At the r²SCAN level, MgAu5Te (P4/mmm) shows an interband ε2 (0.5 eV) of 127, an interband ε2 (0.75 eV) of 65, an interband ε2 (1 eV) of 24, an interband ε2 (1.25 eV) of 13, an interband ε2 (1.5 eV) of 14 and an interband ε2 (2 eV) of 13.
At the r²SCAN level, Sr2AuZnN (P21/m) shows an interband ε2 (3 eV) of 5.6 and an interband ε2 (5 eV) of 5.1.
According to r²SCAN, LaZn2Ga (P63/mmc, hexagonal) has an interband ε2 (0.5 eV) of 24, an interband ε2 (0.75 eV) of 37, an interband ε2 (1 eV) of 39, an interband ε2 (1.25 eV) of 47, an interband ε2 (1.5 eV) of 44 and an interband ε2 (2 eV) of 22.
At the r²SCAN level, TiIr4Ga3 (Pmma) shows an interband ε2 (3 eV) of 18 and an interband ε2 (5 eV) of 11.
According to r²SCAN, SrPdCuSbAs (P4/nmm, tetragonal) has an interband ε2 (0.5 eV) of 52, an interband ε2 (0.75 eV) of 51, an interband ε2 (1 eV) of 28, an interband ε2 (1.25 eV) of 21, an interband ε2 (1.5 eV) of 12 and an interband ε2 (2 eV) of 5.6.
According to r²SCAN, ZrPd6Ag (P4/mmm, tetragonal) has an interband ε2 (3 eV) of 19 and an interband ε2 (5 eV) of 5.9.
According to r²SCAN, CaLa2GaO (P4/mmm) has an interband ε2 (0.5 eV) of 5.9, an interband ε2 (0.75 eV) of 28, an interband ε2 (1 eV) of 35, an interband ε2 (1.25 eV) of 31, an interband ε2 (1.5 eV) of 20 and an interband ε2 (2 eV) of 17.
According to r²SCAN, BaSrCu4 (Immm, orthorhombic) has an interband ε2 (3 eV) of 8.2 and an interband ε2 (5 eV) of 3.1.
According to r²SCAN, MgPt3B (C2, monoclinic) has an interband ε2 (3 eV) of 14 and an interband ε2 (5 eV) of 7.3.
At the r²SCAN level, Ir4ZnAl3 (Pmmm, orthorhombic) shows an interband ε2 (0.5 eV) of 26, an interband ε2 (0.75 eV) of 19, an interband ε2 (1 eV) of 13, an interband ε2 (1.25 eV) of 13, an interband ε2 (1.5 eV) of 16 and an interband ε2 (2 eV) of 14.
According to r²SCAN, La4Ni2InGe4 (C2/m, monoclinic) has an interband ε2 (0.5 eV) of 31, an interband ε2 (0.75 eV) of 34, an interband ε2 (1 eV) of 30, an interband ε2 (1.25 eV) of 28, an interband ε2 (1.5 eV) of 26 and an interband ε2 (2 eV) of 20.
According to r²SCAN, La4YMg (P4/mmm, tetragonal) has an interband ε2 (3 eV) of 8.4 and an interband ε2 (5 eV) of 3.2.
At the r²SCAN level, NbVCP (P-6m2, hexagonal) shows an interband ε2 (3 eV) of 14 and an interband ε2 (5 eV) of 12.
According to r2SCAN+rVV10, Sr3TlBi2 (Immm, orthorhombic) has an interband ε2 (3 eV) of 10 and an interband ε2 (5 eV) of 6.1.
According to r²SCAN, Pd8AsP2 (C2/m) has an interband ε2 (0.5 eV) of 60, an interband ε2 (0.75 eV) of 39, an interband ε2 (1 eV) of 32, an interband ε2 (1.25 eV) of 25, an interband ε2 (1.5 eV) of 25 and an interband ε2 (2 eV) of 19.
According to r²SCAN, BaCu2Sn2 (I4/mmm) has an interband ε2 (3 eV) of 9.3 and an interband ε2 (5 eV) of 6.6.
According to r²SCAN, TiIr4Zn2Ga (P4/mmm, tetragonal) has an interband ε2 (3 eV) of 22 and an interband ε2 (5 eV) of 9.0.
According to r²SCAN, Hf3Ga2Al4 (C2/m, monoclinic) has an interband ε2 (0.5 eV) of 62, an interband ε2 (0.75 eV) of 57, an interband ε2 (1 eV) of 45, an interband ε2 (1.25 eV) of 29, an interband ε2 (1.5 eV) of 26 and an interband ε2 (2 eV) of 22.
According to r²SCAN, LaPd2Si2 (P4/nmm, tetragonal) has an interband ε2 (3 eV) of 7.7 and an interband ε2 (5 eV) of 7.1.
At the r²SCAN level, YPd4Pt (C2/m, monoclinic) shows an interband ε2 (0.5 eV) of 61, an interband ε2 (0.75 eV) of 49, an interband ε2 (1 eV) of 36, an interband ε2 (1.25 eV) of 30, an interband ε2 (1.5 eV) of 29 and an interband ε2 (2 eV) of 23.
According to r²SCAN, Cu3Sb (P63/mmc, hexagonal) has an interband ε2 (0.5 eV) of 53, an interband ε2 (0.75 eV) of 60, an interband ε2 (1 eV) of 51, an interband ε2 (1.25 eV) of 42, an interband ε2 (1.5 eV) of 43 and an interband ε2 (2 eV) of 23.
According to r²SCAN, Mg4Pt2AgAu (R-3m, rhombohedral) has an interband ε2 (0.5 eV) of 89, an interband ε2 (0.75 eV) of 40, an interband ε2 (1 eV) of 28, an interband ε2 (1.25 eV) of 22, an interband ε2 (1.5 eV) of 15 and an interband ε2 (2 eV) of 14.
According to r²SCAN, Mg6GaSn (P4/mmm, tetragonal) has an interband ε2 (0.5 eV) of 36, an interband ε2 (0.75 eV) of 20, an interband ε2 (1 eV) of 25, an interband ε2 (1.25 eV) of 47, an interband ε2 (1.5 eV) of 32 and an interband ε2 (2 eV) of 32.
At the r²SCAN level, CoPd2Se4 (Imma) shows an interband ε2 (3 eV) of 12 and an interband ε2 (5 eV) of 3.9.